Calculated properties

When HfSn2SiO8 in Pmmm is calculated with WC (remark: doubtful: it includes the strain energy of another functional's geometry), the total-energy difference E − E(ordered Immm) is 57.21 meV per atom.